Task: estimate the r2SCAN meta-GGA result for trigonal CoCu3C6N6 [P-31m] (remark: doubtful: two programs disagree under PBEsol).
Answer: conventional cell volume 254.1 Å³ and number of formula units Z 1

Q: What does r2SCAN meta-GGA give for monoclinic Tl2Cu2TiSe4 [C2/m]?
A: The cell volume V (Z = 2) is 405.4 Å³.

Task: estimate the GGA-PBEsol result for Ta2TiGeSi5 [C2].
Answer: unit cell volume 258.9 Å³ and number of formula units Z 2

Q: What does HSE06 hybrid DFT give for orthorhombic HfTaN [Pmn21]?
A: The conventional cell volume (Z = 2) is 84.71 Å³.